First-principles data

r2SCAN+rVV10 predicts that tetragonal Ga2InTe4 [P-42m, #111] has a unscreened plasma energy of free electrons of 3.17 eV, a least unscreened plasma energy over polarisations of 2.25 eV, a lowest plasmon of 1.08 eV, a width of clear window above plasmon of 0.02 eV, a sunlight absorbed by an opaque piece of 67 % and a daylight through a 10 nm film of 54 %.
r²SCAN gives orthorhombic Ni5LaP3 [Cmcm, #63] a unscreened plasma energy of free electrons of 2.64 eV, a least unscreened plasma energy over polarisations of 2.33 eV, a lowest plasmon of 16.61 eV, a sunlight absorbed by an opaque piece of 47 %, a daylight through a 10 nm film of 30 % and a width of hyperbolic range of 0.00 eV.
r²SCAN gives tetragonal Ga4Cu3PdCa2 [P-4m2, #115] a unscreened plasma energy of free electrons of 5.87 eV, a least unscreened plasma energy over polarisations of 4.19 eV, a lowest plasmon of 13.11 eV, a plasmonic quality −ε1/ε2 at 633 nm of 1.2, a sunlight absorbed by an opaque piece of 25 % and a daylight through a 10 nm film of 33 %.
r²SCAN predicts that tetragonal In4CuPd [P4/mmm, #123] has a unscreened plasma energy of free electrons of 7.56 eV, a least unscreened plasma energy over polarisations of 7.21 eV, a lowest plasmon of 11.88 eV, a plasmonic quality −ε1/ε2 at 633 nm of 0.52, a sunlight absorbed by an opaque piece of 22 % and a daylight through a 10 nm film of 17 %.
r²SCAN gives tetragonal Ir3CrTi4 [P4/mmm, #123] a unscreened plasma energy of free electrons of 4.02 eV, a least unscreened plasma energy over polarisations of 2.32 eV, a lowest plasmon of 12.28 eV, a sunlight absorbed by an opaque piece of 43 %, a daylight through a 10 nm film of 19 % and a width of hyperbolic range of 0.00 eV.
r2SCAN+rVV10 predicts that orthorhombic IrSr3Ba [Cmcm, #63] has a unscreened plasma energy of free electrons of 2.42 eV, a least unscreened plasma energy over polarisations of 2.10 eV, a lowest plasmon of 5.23 eV, a plasmonic quality −ε1/ε2 at 633 nm of 0.21, a sunlight absorbed by an opaque piece of 49 % and a daylight through a 10 nm film of 44 %.
r²SCAN predicts that Ta3Ru2Pt [Cmmm] has a unscreened plasma energy of free electrons of 4.81 eV, a least unscreened plasma energy over polarisations of 3.65 eV, a lowest plasmon of 14.35 eV, a sunlight absorbed by an opaque piece of 38 %, a daylight through a 10 nm film of 16 % and a width of hyperbolic range of 0.00 eV.
r²SCAN gives orthorhombic La3CaS4 [Cmmm, #65] a unscreened plasma energy of free electrons of 4.06 eV, a least unscreened plasma energy over polarisations of 3.84 eV, a lowest plasmon of 11.63 eV, a plasmonic quality −ε1/ε2 at 633 nm of 0.33, a sunlight absorbed by an opaque piece of 46 % and a daylight through a 10 nm film of 76 %.
r²SCAN predicts that tetragonal Sn2Pd9Sb [P4/mmm, #123] has a unscreened plasma energy of free electrons of 3.00 eV, a least unscreened plasma energy over polarisations of 2.61 eV, a lowest plasmon of 21.21 eV, a plasmonic quality −ε1/ε2 at 633 nm of 0.29, a sunlight absorbed by an opaque piece of 36 % and a daylight through a 10 nm film of 16 %.
r²SCAN predicts that orthorhombic Al4AgPtSr2 [Amm2, #38] has a unscreened plasma energy of free electrons of 4.29 eV, a least unscreened plasma energy over polarisations of 3.62 eV, a lowest plasmon of 12.51 eV, a plasmonic quality −ε1/ε2 at 633 nm of 0.33, a sunlight absorbed by an opaque piece of 41 % and a daylight through a 10 nm film of 39 %.
r²SCAN predicts that hexagonal Ir3ErB2 [P6/mmm, #191] has a unscreened plasma energy of free electrons of 4.40 eV, a least unscreened plasma energy over polarisations of 3.33 eV, a lowest plasmon of 22.11 eV, a sunlight absorbed by an opaque piece of 44 %, a daylight through a 10 nm film of 23 % and a width of hyperbolic range of 0.00 eV.
r²SCAN predicts that Zn6Ga12Sn [R-3m] has a unscreened plasma energy of free electrons of 6.20 eV, a least unscreened plasma energy over polarisations of 6.15 eV, a lowest plasmon of 13.49 eV, a plasmonic quality −ε1/ε2 at 633 nm of 1.4, a sunlight absorbed by an opaque piece of 14 % and a daylight through a 10 nm film of 11 %.
r²SCAN predicts that cubic SnAuRh2 [Fm-3m, #225] has a unscreened plasma energy of free electrons of 4.82 eV, a lowest plasmon of 16.75 eV, a plasmonic quality −ε1/ε2 at 633 nm of 0.27, a sunlight absorbed by an opaque piece of 43 %, a daylight through a 10 nm film of 30 % and a mean interband ε2 from 800 to 2500 nm of 30.
r²SCAN predicts that tetragonal Al4Au8Sr [I4/mmm, #139] has a unscreened plasma energy of free electrons of 5.37 eV, a least unscreened plasma energy over polarisations of 5.23 eV, a plasmonic quality −ε1/ε2 at 633 nm of 0.94, a sunlight absorbed by an opaque piece of 26 %, a daylight through a 10 nm film of 28 % and a width of hyperbolic range of 0.00 eV.
r²SCAN predicts that TiCuP2 [P4/nmm] has a unscreened plasma energy of free electrons of 4.16 eV, a least unscreened plasma energy over polarisations of 2.78 eV, a lowest plasmon of 19.84 eV, a sunlight absorbed by an opaque piece of 45 %, a daylight through a 10 nm film of 18 % and a width of hyperbolic range of 0.00 eV.
r²SCAN predicts that Cu4AuSb [F-43m] has a unscreened plasma energy of free electrons of 5.67 eV, a lowest plasmon of 15.17 eV, a plasmonic quality −ε1/ε2 at 633 nm of 0.97, a sunlight absorbed by an opaque piece of 27 %, a daylight through a 10 nm film of 26 % and a mean interband ε2 from 800 to 2500 nm of 66.